rev-vdW-DF2 run on AsOF [P2₁], starting from the P1 structure finished: ΔEf = -1.70 eV atom⁻¹
HSE06 run on TbN [Fm-3m], holes finished: Seebeck coefficient S at T = 900 K and doping concentration 1e+18 cm⁻³ = 216 μV K⁻¹, Seebeck coefficient S at T = 900 K and doping concentration 1e+19 cm⁻³ = 463 μV K⁻¹, Seebeck coefficient S at T = 900 K and doping concentration 1e+20 cm⁻³ = 283 μV K⁻¹, Seebeck coefficient S at T = 900 K and doping concentration 1e+21 cm⁻³ = 142 μV K⁻¹
r²SCAN run on Mg₄Pt₂AlGe [P-6m2] finished: mean atomic volume = 17.6 Å³/atom
LDA+SOC run on Ga₃AlAs₂Sb₂ [Pmm2] finished: lowest zone-center optical phonon frequency (negative if imaginary) = 50.46 cm⁻¹
r²SCAN run on Ba3RuO6 [R-3] finished: mean atomic volume = 18.1 Å³/atom
HSE06 run on C₂₄H₁₀F₁₀Hg [P-1] finished: calculated minimum direct band gap = 4.22 eV, calculated Eg (with SOC) = 4.16 eV, calculated smallest same-k valence-to-conduction gap with SOC = 4.20 eV
HSE06 run on BeGe₄O₉ [P2₁/m] finished: calculated minimum direct band gap = 4.41 eV, calculated Eg (with SOC) = 4.41 eV, mass per unit volume = 5.73 g/cm^3, energy relative to competing phases = 26 meV atom⁻¹
LDA run on CdZn₅STe₃Se₂ [Pm] finished: orientationally averaged effective hole mass (harmonic average) = 0.207 m₀
r²SCAN run on Ca₂CoGa₃ [P6₃/mmc] finished: mean atomic volume = 18.7 Å³/atom
r²SCAN with HSE06 band edges run on c-BN(001) with an Au₃Cu overlayer (remark: this method failed its lab check) finished: electron barrier height = 3.63 eV, hole barrier height = 2.15 eV
r²SCAN run on Hf₅Co₄Cu [P4/mmm] finished: normalized volume derivative of the magnetic moment, (V/M)(dM/dV) = 1.62, bulk modulus = 147 GPa
HSE06 run on Ba₂GaAsTe₅ [Cmc2₁] finished: calculated VBM–CBM gap = 1.26 eV
LDA run on W₄Se₅Te₃ [P3m1] finished: mean atomic volume = 21.1 Å³/atom
r²SCAN+rVV10 run on Cs₃Te₂₂ [I4/m] finished: Te-5s N(EF) per eV per Te atom = 0.013, Te-5p N(EF) per eV per Te atom = 0.26
r²SCAN and HSE06 run on Li3Nb4O12 [P1] finished: largest ωLO among the polar modes = 918 cm⁻¹
HSE06 run on HZO (HfZrO₄) [Pc], Al–Ta complex (Al_Hf–Ta_Hf), ordered alloy (remark: some electrons of Al_Hf–Ta_Hf(-5) may be the host's own; Al_Hf–Ta_Hf(-5) may not be converged) finished: μ_spin(q = -5) = 1 Bohr magnetons